DFT results

CsNbO3 (space group R3m) was studied in GGA-PBEsol, where its softest optical mode frequency at q = 0 (negative if unstable) equals 154.3 cm-1, its one-third of the trace of the high-frequency dielectric tensor equals 4.973, its long-wavelength index of refraction (isotropic average) equals 2.230 and its double refraction (ne − no) equals -0.189.